According to r²SCAN+U, CrIrO4 (space group I41md) has a ħω_p of 1.26 eV, a r.m.s. Fermi speed of 1.42 ×10⁵ m/s, a ρ·λ of 48.1 ×10⁻¹⁶ Ω m², a smallest principal plasma frequency of 1.06 eV, a maximum plasma frequency of 1.35 eV and a best-axis ρλ of 43.5 ×10⁻¹⁶ Ω m².

According to r²SCAN, Zr5Cu4Al (space group P4/mmm) has a ħω_p of 3.09 eV, a r.m.s. Fermi speed of 3.37 ×10⁵ m/s, a ρ·λ of 19.5 ×10⁻¹⁶ Ω m², a smallest principal plasma frequency of 3.01 eV, a maximum plasma frequency of 3.14 eV and a best-axis ρλ of 18.2 ×10⁻¹⁶ Ω m².

According to r²SCAN, PrIr2B2 (space group Fddd) has a ħω_p of 3.87 eV, a r.m.s. Fermi speed of 4.55 ×10⁵ m/s, a ρ·λ of 16.3 ×10⁻¹⁶ Ω m², a smallest principal plasma frequency of 3.19 eV, a maximum plasma frequency of 4.74 eV and a best-axis ρλ of 11.7 ×10⁻¹⁶ Ω m².

At the r²SCAN level, orthorhombic B2NiW2 (space group #71) shows a ħω_p of 3.41 eV, a r.m.s. Fermi speed of 3.89 ×10⁵ m/s, a ρ·λ of 18.1 ×10⁻¹⁶ Ω m², a smallest principal plasma frequency of 3.32 eV, a maximum plasma frequency of 3.47 eV and a best-axis ρλ of 17.9 ×10⁻¹⁶ Ω m².

At the r²SCAN level, Ba2Zn3Al4Si (space group P-4m2) shows a ħω_p of 3.66 eV, a r.m.s. Fermi speed of 6.02 ×10⁵ m/s, a ρ·λ of 24.3 ×10⁻¹⁶ Ω m², a smallest principal plasma frequency of 2.46 eV, a maximum plasma frequency of 4.13 eV and a best-axis ρλ of 19.7 ×10⁻¹⁶ Ω m².

At the r²SCAN level, Pt3AgZn6 (space group P21/m) shows a ħω_p of 5.80 eV, a r.m.s. Fermi speed of 8.08 ×10⁵ m/s, a ρ·λ of 12.5 ×10⁻¹⁶ Ω m², a smallest principal plasma frequency of 4.38 eV, a maximum plasma frequency of 7.38 eV and a best-axis ρλ of 8.11 ×10⁻¹⁶ Ω m².

At the r²SCAN level, tetragonal CoPtTi2 (space group #123) shows a ħω_p of 3.73 eV, a r.m.s. Fermi speed of 3.56 ×10⁵ m/s, a ρ·λ of 14.0 ×10⁻¹⁶ Ω m², a smallest principal plasma frequency of 2.23 eV, a maximum plasma frequency of 4.29 eV and a best-axis ρλ of 10.8 ×10⁻¹⁶ Ω m².

At the r²SCAN level, orthorhombic Ca3Sn5 (space group #63) shows a ħω_p of 3.20 eV, a r.m.s. Fermi speed of 5.54 ×10⁵ m/s, a ρ·λ of 28.4 ×10⁻¹⁶ Ω m², a smallest principal plasma frequency of 2.76 eV, a maximum plasma frequency of 3.49 eV and a best-axis ρλ of 25.1 ×10⁻¹⁶ Ω m².

According to r²SCAN, monoclinic InRhY4 (space group #15) has a ħω_p of 1.98 eV, a r.m.s. Fermi speed of 2.35 ×10⁵ m/s, a ρ·λ of 31.6 ×10⁻¹⁶ Ω m², a smallest principal plasma frequency of 1.80 eV, a maximum plasma frequency of 2.27 eV and a best-axis ρλ of 24.5 ×10⁻¹⁶ Ω m².

According to r²SCAN, monoclinic FeV4 (space group #12) has a ħω_p of 4.87 eV, a r.m.s. Fermi speed of 3.67 ×10⁵ m/s, a ρ·λ of 8.83 ×10⁻¹⁶ Ω m², a smallest principal plasma frequency of 4.68 eV, a maximum plasma frequency of 5.22 eV and a best-axis ρλ of 7.42 ×10⁻¹⁶ Ω m².

At the r²SCAN level, rhombohedral CrCu2S8Ti3 (space group #166) shows a ħω_p of 1.77 eV, a r.m.s. Fermi speed of 2.47 ×10⁵ m/s, a ρ·λ of 40.9 ×10⁻¹⁶ Ω m², a smallest principal plasma frequency of 1.13 eV, a maximum plasma frequency of 2.01 eV and a best-axis ρλ of 32.0 ×10⁻¹⁶ Ω m².

At the r²SCAN level, LaCuGe (space group P63/mmc) shows a ħω_p of 1.86 eV, a r.m.s. Fermi speed of 3.85 ×10⁵ m/s, a ρ·λ of 62.3 ×10⁻¹⁶ Ω m², a smallest principal plasma frequency of 1.03 eV, a maximum plasma frequency of 2.16 eV and a best-axis ρλ of 48.1 ×10⁻¹⁶ Ω m².

According to r²SCAN, tetragonal Au2CaY2 (space group #127) has a ħω_p of 2.86 eV, a r.m.s. Fermi speed of 2.91 ×10⁵ m/s, a ρ·λ of 19.1 ×10⁻¹⁶ Ω m², a smallest principal plasma frequency of 2.71 eV, a maximum plasma frequency of 3.13 eV and a best-axis ρλ of 17.5 ×10⁻¹⁶ Ω m².

According to r²SCAN, cubic AgPd2Sb (space group #225) has a ħω_p of 6.31 eV, a r.m.s. Fermi speed of 7.19 ×10⁵ m/s and a ρ·λ of 10.3 ×10⁻¹⁶ Ω m².

According to r²SCAN, tetragonal AlMgZr2 (space group #123) has a ħω_p of 3.99 eV, a r.m.s. Fermi speed of 3.73 ×10⁵ m/s, a ρ·λ of 12.4 ×10⁻¹⁶ Ω m², a smallest principal plasma frequency of 3.23 eV, a maximum plasma frequency of 4.33 eV and a best-axis ρλ of 10.8 ×10⁻¹⁶ Ω m².

At the r²SCAN level, monoclinic Ga3N3Sc4Y2 (space group #15) shows a ħω_p of 1.83 eV, a r.m.s. Fermi speed of 3.28 ×10⁵ m/s, a ρ·λ of 51.9 ×10⁻¹⁶ Ω m², a smallest principal plasma frequency of 1.13 eV, a maximum plasma frequency of 2.12 eV and a best-axis ρλ of 40.3 ×10⁻¹⁶ Ω m².

At the r²SCAN level, orthorhombic Au4Ca2Zn3 (space group #64) shows a ħω_p of 4.32 eV, a r.m.s. Fermi speed of 6.54 ×10⁵ m/s, a ρ·λ of 18.6 ×10⁻¹⁶ Ω m², a smallest principal plasma frequency of 3.48 eV, a maximum plasma frequency of 5.23 eV and a best-axis ρλ of 13.2 ×10⁻¹⁶ Ω m².

At the r²SCAN level, orthorhombic C2PV4 (space group #63) shows a ħω_p of 2.84 eV, a r.m.s. Fermi speed of 2.30 ×10⁵ m/s, a ρ·λ of 15.3 ×10⁻¹⁶ Ω m², a smallest principal plasma frequency of 2.50 eV, a maximum plasma frequency of 3.26 eV and a best-axis ρλ of 11.8 ×10⁻¹⁶ Ω m².

According to r²SCAN, TiCr2Mn (space group F-43m) has a ħω_p of 4.04 eV, a r.m.s. Fermi speed of 3.22 ×10⁵ m/s, a ρ·λ of 10.9 ×10⁻¹⁶ Ω m² and a degree of spin polarization of the current of -31 %.

According to r²SCAN, Ca2Pt4GeSi3 (space group P-4m2) has a ħω_p of 4.92 eV, a r.m.s. Fermi speed of 6.45 ×10⁵ m/s, a ρ·λ of 13.4 ×10⁻¹⁶ Ω m², a smallest principal plasma frequency of 2.06 eV, a maximum plasma frequency of 5.84 eV and a best-axis ρλ of 9.54 ×10⁻¹⁶ Ω m².

According to r²SCAN, trigonal In2N2NbTi3 (space group #156) has a ħω_p of 3.28 eV, a r.m.s. Fermi speed of 3.42 ×10⁵ m/s, a ρ·λ of 17.6 ×10⁻¹⁶ Ω m², a smallest principal plasma frequency of 2.02 eV, a maximum plasma frequency of 3.76 eV and a best-axis ρλ of 13.5 ×10⁻¹⁶ Ω m².

At the r²SCAN level, tetragonal CMgSnY2 (space group #123) shows a ħω_p of 1.94 eV, a r.m.s. Fermi speed of 5.80 ×10⁵ m/s, a ρ·λ of 77.4 ×10⁻¹⁶ Ω m², a smallest principal plasma frequency of 1.83 eV, a maximum plasma frequency of 2.15 eV and a best-axis ρλ of 63.8 ×10⁻¹⁶ Ω m².

According to r²SCAN, orthorhombic Ca5Mg6Sr (space group #65) has a ħω_p of 4.91 eV, a r.m.s. Fermi speed of 6.14 ×10⁵ m/s, a ρ·λ of 13.5 ×10⁻¹⁶ Ω m², a smallest principal plasma frequency of 4.60 eV, a maximum plasma frequency of 5.20 eV and a best-axis ρλ of 12.2 ×10⁻¹⁶ Ω m².

At the r²SCAN level, orthorhombic B4Fe2Ir2RhY2 (space group #69) shows a ħω_p of 2.12 eV, a r.m.s. Fermi speed of 2.52 ×10⁵ m/s, a ρ·λ of 30.9 ×10⁻¹⁶ Ω m², a smallest principal plasma frequency of 2.05 eV, a maximum plasma frequency of 2.21 eV and a best-axis ρλ of 26.3 ×10⁻¹⁶ Ω m².